Computed values

formula, space group, method, distance to the convex hull [meV per atom], energy of cohesion [eV/atom], density of states at the Fermi energy [per eV per atom], bare electronic specific heat coefficient γ [mJ/(mol K²)], calculated density [g/cm3]
LaMgAl, "P63/mmc, No. 194", r2SCAN meta-GGA, 66, 3.36, 0.27, 1.89, 4.00